Calculated properties

crystal  method  remark  result
ScAlN2(100) [wurtzite (11-20)]/InGaSb2(100) [zincblende (110)]  r2SCAN+rVV10  -  work of separation 0.83 J/m²; shortest distance across 1.91 Å; interface dipole -0.18 eV
ZnTe(110)/Ho2O3(110)  r2SCAN+rVV10  -  work of separation 0.573 J/m²; shortest distance across 1.95 Å; interface dipole 1.62 eV
Fm-3m NbN(100) on P21/c NdSe2(100)  r2SCAN+rVV10  this method failed a lab check: work of separation  work of separation 0.98 J/m²
MgS(100)/YAlO3(001)  r2SCAN+rVV10  -  work of separation 1.13 J/m²; shortest distance across 2.02 Å; interface dipole 0.0746 eV